DFT results

MnPtPdNi₅ (P4/mmm, #123)
functional: MACE-MPA-0 (machine-learned potential)
unit-cell volume: 99.48 Å³
number of formula units Z: 1
volume per atom: 12.43 Å³

VMn3Te8 (R-3m)
functional: r²SCAN+rVV10
volume of the conventional unit cell (hexagonal axes, 36 atoms): 967.5 Å³

wurtzite InSb
functional: PBEsol0
unit cell volume: 134.7 Å³
number of atoms in the cell: 4

CdFeBr₄ (C2/m, #12)
functional: rVV10
unit cell volume: 329.7 Å³
number of formula units Z: 2
volume per atom: 27.47 Å³

Au₄Ag₃ (I4/mmm, #139)
functional: DFT-r2SCAN
cell volume: 243.8 Å³
number of formula units Z: 2

B20 PdAl
functional: DFT-r2SCAN
unit cell volume (8 atoms): 115.1 Å³
volume per atom: 14.39 Å³

ErCrFe₁₁ (Imm2, #44)
functional: DFT-PBE
unit cell volume (Z = 2): 329.4 Å³

NaLiSnWN₄ (I-4, #82)
functional: r²SCAN+rVV10
unit cell volume: 220.5 Å³
number of formula units Z: 2

cotunnite HfO2 (Pnma)
functional: rSCAN
cell volume V: 116.8 Å³
number of formula units Z: 4

Sr₂Hg₄CdTl (R-3m, #166)
functional: PET-OMAD-S (machine-learned potential)
conventional cell volume (hexagonal axes, Z = 3): 616.2 Å³
volume per atom: 25.68 Å³

La₂MnGeO₆ (R-3, #148)
functional: r²SCAN+U
unit cell volume (hexagonal axes, 30 atoms): 369.6 Å³

WMoO6 (Amm2)
functional: DFT (LDA)
unit cell volume: 190.5 Å³
number of atoms in the cell: 16

MnFePtNi (P4mm, #99)
functional: DFT-PBEsol
unit cell volume: 50.52 Å³
number of atoms in the cell: 4

V₂AgCu (P4mm, #99)
functional: rev-vdW-DF2
volume of the unit cell (Z = 1): 56.78 Å³
volume per atom: 14.20 Å³

Li2Sc2Hf5N8 (P-3m1)
functional: DFT-r2SCAN
cell volume (Z = 1): 187.3 Å³

GaMoO₂ (P2₁/m, #11)
functional: DFT-r2SCAN
cell volume: 284.6 Å³
number of atoms in the cell: 24